monoclinic V₂NiO₅ [C2/c] by r2SCAN+U → shear modulus G 67 GPa, Young's modulus E 174 GPa
triclinic HgI₂Cl [P1] by r2SCAN+rVV10 → me* 1.40 m_0